Calculated properties

Nb3Ge2 (P4/mbm); r2SCAN; resistivity at 300 K of a square wire 8 nm wide in r2SCAN, with any correction for spin-orbit coupling: 65.4 μΩ cm; Drude lifetime of the electrons at 300 K in r2SCAN, with any correction for spin-orbit coupling: 5.5 fs; phonon-limited resistivity at 77 K by Ziman's formula in r2SCAN, with any correction for spin-orbit coupling: 10.24 μΩ cm; plasma energy in r2SCAN, with any correction for spin-orbit coupling: 3.70 eV; rise of the phonon-limited resistivity with temperature at 300 K in r2SCAN, with any correction for spin-orbit coupling: 0.361 % per K; ratio of the highest to the lowest resistivity by direction: 2.53